Q: What does PET-MAD-S 1.6 (machine-learned potential) give for tetragonal Ti4NbGe3 (titanium niobium germanide) [I4/mcm, #140]?
A: The isotropic shear modulus μ (Hill approximation) is 62.11 GPa, the Hill Young's modulus EH is 159.6 GPa, the single-crystal elastic constant C11 is 256.4 GPa, the single-crystal elastic constant C12 is 76.56 GPa, the single-crystal elastic constant C13 is 64.63 GPa and the single-crystal elastic constant C33 is 199.1 GPa.

Q: What does r2SCAN + spin-orbit coupling give for p-type conduction in orthorhombic La3NbO7 (lanthanum niobium oxide) [Cmcm, #63]?
A: The 300 K Seebeck coefficient when doped to 1e+18 carriers per cubic centimeter is 624 μV/K, the 300 K Seebeck coefficient when doped to 1e+19 carriers per cubic centimeter is 426 μV/K, the 300 K Seebeck coefficient when doped to 1e+20 carriers per cubic centimeter is 232 μV/K and the 300 K Seebeck coefficient when doped to 1e+21 carriers per cubic centimeter is 77 μV/K.

Task: estimate the r2SCAN result for trigonal TiGe2N4 [P-3m1, #164].
Answer: mass density 5.16 g/cm3, energy above the lowest-energy combination of other phases 54 meV atom⁻¹ and cohesive energy of the solid 5.14 eV/atom

Task: estimate the r2SCAN with HSE06 band edges result for N on O's site in Bi7Ta3O18 [P1] (site 1a at 0.12 0.51 0.43, in the growth that favours it most).
Answer: defect formation energy of the +1 charge state for EF at the valence band edge 2.49 eV, defect formation energy of the 0 charge state for EF at the valence band edge 3.72 eV and defect formation energy of the -1 charge state for EF at the valence band edge 4.54 eV

Q: What does r2SCAN with HSE06 band edges give for a C substitutional on Si (C_Si) in orthorhombic iron disilicide (FeSi2) [Cmce, #64] (Wyckoff site 16g, x = 0.13, y = 0.04, z = 0.73)?
A: The emission linewidth at 300 K for electron capture by the +1 charge state is 0.27 eV.

Q: What does r2SCAN+rVV10 give for monoclinic ZnRuCl6 (zinc ruthenium chloride) [C2/m, #12]?
A: The volume per atom is 23 Å³/atom.

Task: estimate the r2SCAN+rVV10 shifted to the HSE06 gap result for K3TaPoSe3 [R3m].
Answer: n(E ⊥ c) at 589 nm 2.44 and index of refraction along c at a wavelength of 589 nm 2.53

Q: What does rSCAN give for monoclinic Li2ZnSiS2Te2 [C2, #5] (remark: doubtful: it includes the strain energy of another functional's geometry)?
A: The E_f is -0.9 eV/atom.

Q: What does r2SCAN give for tetragonal intermetallic ZrPd5Zn [P4/mmm, #123]?
A: The E_f is -0.6 eV/atom.

Task: estimate the r2SCAN result for the (010) surface plane of monoclinic cadmium metastannate (CdSnO3) [P21/m, #11] (11.4 Å thick).
Answer: surface electron affinity 4.8 eV

Task: estimate the r2SCAN+rVV10 result for tetragonal SrLa2SnN (strontium lanthanum tin nitride) [P4/mmm, #123].
Answer: average partial charge on strontium by Bader partitioning 1.29 e, average partial charge on lanthanum by Bader partitioning 1.35 e, average partial charge on tin by Bader partitioning -2.12 e and average partial charge on nitrogen by Bader partitioning -1.87 e

Q: What does WC give for orthorhombic intermetallic MgZrNi2 [Amm2, #38] (remark: doubtful: it includes the strain energy of another functional's geometry)?
A: The E_f is -0.2 eV/atom.

Task: estimate the r2SCAN result for monoclinic intermetallic La8RhIn2 [C2/m, #12].
Answer: intraband plasma frequency 2.29 eV, rms Fermi velocity ⟨v_F²⟩^(1/2) 2.54 ×10⁵ m/s, ρ0 × λ 25.5 ×10⁻¹⁶ Ω m², ωp,min 1.81 eV, ħω_p (max) 2.76 eV and ρλ product along the best axis 18.5 ×10⁻¹⁶ Ω m²

Q: What does r2SCAN+rVV10 with HSE06 band edges give for an Al substitutional on Hf (Al_Hf) in monoclinic Hf2TiS6 (hafnium titanium sulfide) [C2/m, #12] (at the defect's most favorable μ limit)?
A: The defect formation energy of the +1 charge state for EF at the valence band edge is 1.17 eV and the defect formation energy of the -1 charge state for EF at the valence band edge is 1.39 eV.

Q: What does r2SCAN give for rhombohedral intermetallic YGa3 [R-3m, #166]?
A: The Y 4d contribution to N(EF) in states per eV per Y atom is 0.33, the Ga 4s contribution to N(EF) in states per eV per Ga atom is 0.062 and the Ga 4p contribution to N(EF) in states per eV per Ga atom is 0.17.

Task: estimate the r2SCAN+rVV10 result for monoclinic intermetallic Sr2Pt2Bi3 [C2/m, #12].
Answer: n(Pt 5d) per atom summed over filled states 9.2, Pt 5d-band center vs. EF (occupied states) -2.94 eV, n(Bi 6s) per atom summed over filled states 1.9, Bi 6s-band center vs. EF (occupied states) -11.06 eV, n(Bi 6p) per atom summed over filled states 3.6 and Bi 6p-band center vs. EF (occupied states) -3.12 eV

Task: estimate the r2SCAN result for alpha-PbO2-type titanium(IV) oxide (121).
Answer: surface energy per unit area 1.2 J m⁻²
When TiO2 (rutile, P42/mnm) is measured, the mean surface energy is 2.2 J/m² (calorimetry).

Task: estimate the r2SCAN result for W2PtNi [Pmm2].
Answer: mass density 18.06 g/cm3, nearest-neighbor distance averaged over all atoms 2.683 Å, unit-cell parameter a 2.696 Å, b lattice parameter 4.372 Å, c 4.847 Å and average of the 12 shortest interatomic distances from the Pt site 2.729 Å

Q: What does PBEsol+DMFT give for the neutral Mn vacancy (V_Mn) (site 2 of 2) in orthorhombic Rb2Mn3S4 (rubidium manganese sulfide) [Ibam, #72] (supercell size: 36 atoms) (remark: not the ground state)?
A: The largest lasting magnetic moment of any d shell in the paramagnetic regime is 4.676 μB and the largest instantaneous d-shell moment m_inst is 4.714 μB.

Task: estimate the r2SCAN+U shifted to the HSE06 gap result for orthorhombic Sr3CoTaO7 (strontium cobalt tantalum oxide) [Aea2, #41].
Answer: RI (long-wavelength limit) 2.05, electronic contribution to the dielectric constant 4.22, n(589 nm) 2.13, long-wavelength refractive-index anisotropy 0.057, refractive-index anisotropy at 589 nm 0.092 and photon energy at which the direct absorption coefficient reaches 1 μm⁻¹ 3.00 eV

Task: estimate the r2SCAN+rVV10 result for rhombohedral Y5Sc3Sb8 (yttrium scandium antimonide) [R-3m, #166].
Answer: E_f -1.3 eV/atom

Task: estimate the r2SCAN+rVV10 result for P63/mmc K3Bi(10-10) on P3121 Te(10-10).
Answer: work of separation per unit area 0.68 J m⁻², shortest distance across the interface 2.86 Å and interface dipole -2.10 eV

Q: What does r2SCAN give for monoclinic AgW3O9F [Cc, #9]?
A: The E_hull is 8 meV atom⁻¹, the cohesive energy of the solid is 5.95 eV/atom, the mass density is 7.27 g/cm3 and the formation energy with SOC is -2.134 eV/atom.

Task: estimate the r2SCAN result for tetragonal intermetallic Ca3ScAg4 [P4/mmm, #123].
Answer: Ca 3d contribution to N(EF) in states per eV per Ca atom 0.85, Sc 3d contribution to N(EF) in states per eV per Sc atom 1.25 and Ag 4d contribution to N(EF) in states per eV per Ag atom 0.048